DFT results

At the r2SCAN+rVV10 level, Cs1 Pu1 S4 V1 (#11) shows a spin polarisation of current of 100 %.
According to DFT (r2SCAN), Mn3Cr9S16 (R3m) has a spin polarisation of current of 100 %.
At the DFT (r2SCAN) level, Am1 O6 Pd1 Sr2 (#14) shows a spin polarisation of current of 100 %.
At the r2SCAN+U level, RbCr3F9 (P6/mmm) shows a spin polarisation of current of 100 %.